Simulation summary

W6RuC7 [P-6m2] was studied in r²SCAN (remark: the crystal is unstable), where its energy released upon reaction with solid Ni equals 0.05 eV per Ni atom.